First-principles data

According to r2SCAN, monoclinic Ir1 O12 Rb2 Te3 in C2/m has an unsigned on-site spin magnetic moment (Ir, w/ SOC) of 0.43 Bohr magnetons and a total spin magnetic moment with spin-orbit coupling of 0.95 μB per formula unit. At the r²SCAN+rVV10 level, BaNpCl6 in R-3 shows an unsigned on-site spin magnetic moment (Np, w/ SOC) of 2.72 Bohr magnetons and a total spin magnetic moment with spin-orbit coupling of 2.87 μB per formula unit. At the r2SCAN level, rhombohedral Cr6 S8 U1 in R-3 shows an unsigned on-site spin magnetic moment (Cr, w/ SOC) of 2.86 Bohr magnetons and an unsigned on-site spin magnetic moment (U, w/ SOC) of 2.50 Bohr magnetons. At the r2SCAN level, tetragonal Co1 Rh1 Sn4 in I4/mcm shows an unsigned on-site spin magnetic moment (Co, w/ SOC) of 1.48 Bohr magnetons. At the r2SCAN level, monoclinic Ba2 Ca1 Np1 O6 in P21/c shows an unsigned on-site spin magnetic moment (Np, w/ SOC) of 0.94 Bohr magnetons and a total spin magnetic moment with spin-orbit coupling of 0.95 μB per formula unit. According to r2SCAN, hexagonal Co1 Mg14 Sn1 in P-6m2 has an unsigned on-site spin magnetic moment (Co, w/ SOC) of 1.85 Bohr magnetons. At the r2SCAN level, monoclinic Au2 Pd2 Pt1 in C2/m shows an unsigned on-site spin magnetic moment (Pt, w/ SOC) of 0.00 Bohr magnetons and a total spin magnetic moment with spin-orbit coupling of 0.00 μB per formula unit. According to r2SCAN, monoclinic Hg2 Na3 O6 Rh1 in C2/m has an unsigned on-site spin magnetic moment (Rh, w/ SOC) of 0.83 Bohr magnetons. According to r²SCAN+U, AuIn2PuO8 in C2/m has an unsigned on-site spin magnetic moment (Pu, w/ SOC) of 0.99 Bohr magnetons. At the r²SCAN+U+rVV10 level, trigonal Cl6 Na1 Tl1 W1 in P-31c shows an unsigned on-site spin magnetic moment (W, w/ SOC) of 1.22 Bohr magnetons. At the r²SCAN+rVV10 level, orthorhombic Mn1 Ta1 Te2 in Cmce shows an unsigned on-site spin magnetic moment (Mn, w/ SOC) of 3.28 Bohr magnetons and an unsigned on-site spin magnetic moment (Ta, w/ SOC) of 0.44 Bohr magnetons. According to r2SCAN, triclinic Co2 Ni2 Pt7 in P-1 has an unsigned on-site spin magnetic moment (Co, w/ SOC) of 2.21 Bohr magnetons, an unsigned on-site spin magnetic moment (Ni, w/ SOC) of 1.02 Bohr magnetons, an unsigned on-site spin magnetic moment (Pt, w/ SOC) of 0.33 Bohr magnetons and a total spin magnetic moment with spin-orbit coupling of 8.36 μB per formula unit. According to r2SCAN, tetragonal Cr1 Mo4 W1 in P4/mmm has an unsigned on-site spin magnetic moment (Cr, w/ SOC) of 0.92 Bohr magnetons and a total spin magnetic moment with spin-orbit coupling of 0.39 μB per formula unit. At the r2SCAN level, hexagonal Al2 Au1 Pd1 Ti2 in P-6m2 shows an unsigned on-site spin magnetic moment (Ti, w/ SOC) of 0.68 Bohr magnetons and a total spin magnetic moment with spin-orbit coupling of 1.81 μB per formula unit. At the r2SCAN level, hexagonal Li2 Se4 Ta1 V1 in P-6m2 shows an unsigned on-site spin magnetic moment (V, w/ SOC) of 1.64 Bohr magnetons. According to r²SCAN+rVV10, tetragonal Hg4 Mn1 Se5 in I-4 has an unsigned on-site spin magnetic moment (Mn, w/ SOC) of 4.23 Bohr magnetons.